tetragonal sodium zinc selenide Na₂ZnSe₂ (space group I4̄2d, no. 122) by r2SCAN → unit cell volume (20 atoms) 458.6 Å³
tetragonal NbScSi₂O₈ (space group I4̄m2, no. 119) by r2SCAN → unit cell volume 249.1 Å³, number of formula units Z 2